KTaWO6 (space group R3m) was studied in r²SCAN, where its net magnetic moment μ equals 0.00 μB/atom.
YPdB₄ (space group Cmmm, orthorhombic) was studied in GGA-PBE, where its net magnetic moment μ equals 0.00 μB/atom.
Within r2SCAN+U, CuVF₆ (space group P2₁/c, monoclinic) is found to have a net magnetic moment μ of 0.00 μB/atom.
Within r²SCAN, KAg(CN)₂ (space group P3̄1m, trigonal) is found to have a net magnetic moment μ of 0.00 μB/atom.